DFT results

Crystal	Space group	Method	Remark	Result
Ti3Mo2Rh	P4/mmm	DFT-PBEsol	-	unit cell volume (Z = 1) 89.79 Å³
TiNb3O8	P2/m	PET-OMat-S (machine-learned potential)	-	unit cell volume (Z = 1) 142.6 Å³
Sc6TeO12	R-3	DFT-HSE06	-	unit cell volume (hexagonal axes, Z = 3) 645.2 Å³
W2N	I41/amd	DFT-PBEsol	-	unit cell volume 142.8 Å³; number of atoms in the cell 12
InGaNAs	R3m	AM05	-	unit cell volume (hexagonal axes, 24 atoms) 463.5 Å³
Zr3AlN	Cmcm	r2SCAN+D3(BJ)	-	unit cell volume (20 atoms) 345.2 Å³
Y4CuAg2In	R-3m	DFT-r2SCAN	-	unit cell volume (hexagonal axes) 571.2 Å³; number of formula units Z 3
CuMnTeO6	P1	r2SCAN+U	-	unit cell volume (Z = 1) 103.4 Å³
Ti2FePdSb2	I-42d	DFT-PBEsol	-	unit cell volume 427.8 Å³; number of formula units Z 4
Fe3As	P6_3/mmc	DFT-r2SCAN	-	unit cell volume 101.2 Å³; number of formula units Z 2
Ti2NbMg	P4/mmm	SOGGA11	-	unit cell volume 77.83 Å³; number of atoms in the cell 4
LiAg2VO4	I-4	DFT-r2SCAN	-	unit cell volume 210.1 Å³; number of atoms in the cell 16
MnRh2Ga	Fm-3m	SevenNet-0 (machine-learned potential)	-	unit cell volume (Z = 4) 223.8 Å³
Hf3TiO8	Pmm2	SevenNet-l3i5 (machine-learned potential)	-	unit cell volume 132.9 Å³; number of formula units Z 1
Ba2SiSe5	Cm	SevenNet-l3i5 (machine-learned potential)	-	unit cell volume 506.7 Å³; number of formula units Z 2
CsScCdPo3	Cmcm	r2SCAN+rVV10	-	unit cell volume 890.2 Å³; number of atoms in the cell 24; volume per atom 37.09 Å³
BaPbZrNbO6	P4_2/mmc	MACE-MPA-0 (machine-learned potential)	-	unit cell volume 293.1 Å³; number of atoms in the cell 20
NiAl2Cu3	Pmmm	DFT (LDA)	-	unit cell volume 69.10 Å³; number of atoms in the cell 6; volume per atom 11.52 Å³
V2CN	P6_3/mmc	DFT-r2SCAN	-	unit cell volume (Z = 2) 70.64 Å³
ceria (CeO2)	-	optB86b-vdW+U	-	unit cell volume (Z = 4) 164.0 Å³; volume per atom 13.67 Å³
neighborite (NaMgF3)	-	r2SCAN+rVV10	-	unit cell volume 217.8 Å³; number of atoms in the cell 20
Cu3Sn2S2	R-3m	PET-OMat-S (machine-learned potential)	-	unit cell volume (hexagonal axes, 21 atoms) 387.3 Å³; volume per atom 18.44 Å³
SrPb3	Pm-3m	DFT-PBE	-	unit cell volume (4 atoms) 132.8 Å³
TlCl	Fm-3m	DFT-PBEsol	-	unit cell volume (Z = 4) 252.6 Å³; volume per atom 31.58 Å³
SrCa2N2	P-3m1	r2SCANh	-	unit cell volume (Z = 1) 92.05 Å³
Ca2Zn3O5	R3m	MACE-MPA-0 (machine-learned potential)	-	unit cell volume (hexagonal axes) 439.0 Å³; number of formula units Z 3
TiCo3B2	R-3m	DFT-r2SCAN	-	unit cell volume (hexagonal axes) 506.5 Å³; number of atoms in the cell 54
chalcopyrite CdGeP2	-	DFT-r2SCAN	-	unit cell volume (Z = 4) 359.2 Å³; volume per atom 22.45 Å³
AlB5P6	Amm2	GFN1-xTB (tight binding)	-	unit cell volume (Z = 2) 422.6 Å³
Pb2MnO3	Immm	DFT-HSE06	not the ground state	unit cell volume (12 atoms) 188.2 Å³
alpha-Bi2O2(SeO3)	Aem2	HSE06+D3	-	unit cell volume 994.6 Å³; number of formula units Z 8
GeSi5C6	P3m1	GFN1-xTB (tight binding)	-	unit cell volume 137.3 Å³; number of formula units Z 1